SrMgPdSn₂ [P4/nmm]; r²SCAN; E_above_hull: 8 meV/atom; cohesive energy (E_coh): 3.48 eV atom⁻¹; N(EF): 0.39 per eV per atom; band-structure Sommerfeld coefficient γ_band: 4.65 mJ/(mol K²); density: 5.96 g/cm³; formation enthalpy with spin-orbit coupling: -0.649 eV atom⁻¹
Ag2Au3 [I4/mmm]; r²SCAN; E_above_hull: 6 meV/atom; cohesive energy (E_coh): 3.27 eV atom⁻¹; N(EF): 0.26 per eV per atom; band-structure Sommerfeld coefficient γ_band: 3.05 mJ/(mol K²); density: 15.4 g/cm³; formation enthalpy with spin-orbit coupling: -0.063 eV atom⁻¹